DFT results

- bismuth copper iridium oxide (BiCuIrO6) (space group #7): r²SCAN+U field gradient Vzz (Bi) 19.7 ×10²¹ V/m², field gradient's asymmetry (Bi) 0.41, quadrupole coupling size (Bi) 201 MHz, highest NQR line (Bi) 33.0 MHz, field gradient Vzz (Cu) -20.0 ×10²¹ V/m², field gradient's asymmetry (Cu) 0.92